First-principles data

r²SCAN+rVV10 with HSE06 band edges gives a vertical SnO/MgAl<sub>2</sub>Se<sub>4</sub> heterostructure of monolayers (remark: this method failed a lab check: barrier for holes) a valence band lineup (MgAl<sub>2</sub>Se<sub>4</sub> measured from SnO) of 0.727 eV.
PET-OMat-S (machine-learned potential) predicts that CN<sub>2</sub>Ta<sub>2</sub>Ti in P3m1, #156 has a single-crystal elastic constant C44 of 100.0 GPa, a polycrystalline Poisson's ratio ν (Hill average) of 0.270, a longitudinal sound velocity v<sub>l</sub> (polycrystalline) of 6.487 km/s, a v<sub>t</sub> (polycrystal) of 3.640 km/s and a Debye temperature Θ<sub>D</sub> from the average sound velocity of 545.0 K.
r²SCAN gives MoNb<sub>14</sub>Sn in P4/mmm, #123 an imaginary part of the interband dielectric function at 0.5 eV of 111, an imaginary part of the interband dielectric function at 0.75 eV of 72, an imaginary part of the interband dielectric function at 1 eV of 50, an imaginary part of the interband dielectric function at 1.25 eV of 40, an imaginary part of the interband dielectric function at 1.5 eV of 31 and an imaginary part of the interband dielectric function at 2 eV of 21.
r²SCAN+rVV10 predicts that a randomly substituted solid solution of Zr<sub>0.879</sub>Sn<sub>0.121</sub>Se<sub>2</sub> in P-3m1, #164 has an average volume per atom of 25.8 Å³/atom.
r²SCAN gives CaCoN in P4<sub>2</sub>/mmc, #131 a T<sub>N</sub> of 627 K, a T<sub>ord</sub> (mean field) of 1310 K, a Curie–Weiss temperature of -733 K, a magnon bandwidth W of 523 meV, a largest spin-wave velocity of 180 km/s and a magnon velocity (minimum) of 42 km/s.
HSE gives Br<sub>3</sub>GdI<sub>3</sub>Na<sub>3</sub> in R3, #146 a calculated minimum direct energy gap of 4.39 eV and a calculated fundamental gap including spin–orbit effects of 3.73 eV.
r²SCAN+D3(BJ) predicts that CaMgBiI in R-3m has a calculated direct gap E<sub>g</sub>,dir of 2.098 eV.
r²SCAN gives Mo2CrB2 in P4/mbm an average volume per atom of 10.6 Å³/atom.
r²SCAN shifted to the HSE06 gap predicts that BiGeF5 in P1 has a n (λ = 589 nm, E at 18° to a) of 1.74, a RI at 589 nm (31° from the c axis) of 1.75 and a 589 nm refractive index along an indicatrix axis inclined at 24° to b of 1.77.
r²SCAN predicts that Au<sub>2</sub>Ca<sub>5</sub> in C2/c, #15 has a CIE 1976 lightness of 85, a CIE a* of -2, a CIELAB b* of 1 and a CIE 1976 a,b chroma of 2.
r²SCAN predicts that CuMg<sub>2</sub>Se<sub>3</sub> in P6<sub>3</sub>/mcm, #193 has a DOS at the Fermi level of 0.39 per eV per atom.
HSE06 with spin–orbit coupling gives conduction electrons in half-Heusler GaPtTa a (PF/τ)_max (300 K) of 7.0 ×10¹⁰ W/(m K² s), a (PF/τ)_max (600 K) of 25 ×10¹⁰ W/(m K² s) and a (PF/τ)_max (900 K) of 55 ×10¹⁰ W/(m K² s).
r²SCAN+rVV10 and r²SCAN gives CdMgSe<sub>2</sub> in Pmc2<sub>1</sub>, #26 a stiffness coefficient c<sub>11</sub> of 74.1 GPa, a stiffness coefficient c<sub>12</sub> of 44.6 GPa, a stiffness coefficient c<sub>13</sub> of 38.2 GPa, a stiffness coefficient c<sub>22</sub> of 72.7 GPa, a stiffness coefficient c<sub>23</sub> of 37.9 GPa and a stiffness coefficient c<sub>33</sub> of 81.7 GPa.
r²SCAN+rVV10 predicts that the Nb(110)–monolayer MoSSe (S side down) interface (remark: the sheet didn't stay whole) has an ideal work of separation (unrelaxed) of 2.13 J/m^2, an interlayer spacing at the contact of 2.19 Å, a contact work function of 4.72 eV and a vacuum level shift on adding the 2D layer of -0.491 eV.
r²SCAN+rVV10 gives K<sub>2</sub>RbSe<sub>4</sub>V in I-42m, #121 a principal component of the electric field gradient at the selenium site of 5.26 ×10²¹ V/m² and an electric field gradient asymmetry η at the selenium nucleus of 0.04.
HSE predicts that CdPb<sub>3</sub>Se<sub>4</sub> in I4/mmm, #139 (I4mm atomic arrangement) has a calculated E<sub>gap</sub> of 0.00 eV.
RPA+ on r²SCAN's orbitals gives boron diffusing interstitially in wurtzite gallium nitride (q = +1) (remark: this method missed its lab check) an E<sub>m</sub> in the (0 0 1) plane of 1.44 eV.
r²SCAN gives NbTaW<sub>4</sub> in C2/m, #12 a stiffness coefficient c<sub>46</sub> of 0.6 GPa.
r²SCAN+rVV10 predicts that V<sub>3</sub>B<sub>2</sub>(100)/cubic GeTe(100) (remark: this method failed a lab check: work of separation) has a work of separation of 3.64 J/m^2.
r²SCAN predicts that Nb<sub>2</sub>O<sub>8</sub>PmY in I-4, #82 (remark: 4f levels left out) has a calculated E<sub>gap</sub> of 4.43 eV.
r²SCAN+rVV10 with HSE06 band edges predicts that I on Te's site in Cs2Te3 in Cmc21 (site 8b at 0.25 0.33 0.85, in the growth that favours it most) (remark: further charges may be stable) has a ΔE<sub>f</sub>(q = +1) with the Fermi energy at the VBM of -0.11 eV, a ΔE<sub>f</sub>(q = 0) with the Fermi energy at the VBM of 0.57 eV and a ΔE<sub>f</sub>(q = -1) with the Fermi energy at the VBM of 1.86 eV.
r²SCAN gives Eu<sub>2</sub>PtSi<sub>3</sub> in P6/mmm, #191 a saturation magnetic polarisation J<sub>s</sub> of 0.63 T and a spin polarization at the Fermi level of 60 %.
r²SCAN predicts that Ca<sub>2</sub>In<sub>8</sub>Pd in P4/mmm, #123 has a 4d orbital population per Pd atom (occupied states) of 9.3, an occupied Pd 4d band center relative to the Fermi level of -3.61 eV, a 5s orbital population per In atom (occupied states) of 1.2, an occupied In 5s band center relative to the Fermi level of -5.35 eV, a 5p orbital population per In atom (occupied states) of 2.1 and an occupied In 5p band center relative to the Fermi level of -2.97 eV.
r²SCAN predicts that Al<sub>6</sub>Ga<sub>12</sub>Mg in R-3m, #166 has a width of the hyperbolic frequency range of 0.00 eV and an average imaginary part of the interband relative permittivity (800–2500 nm) of 113.